crystal  symmetry  method  cell volume per atom [Å³ per atom]
Na6H4ClF  C2/m  DFT (r2SCAN)  15.1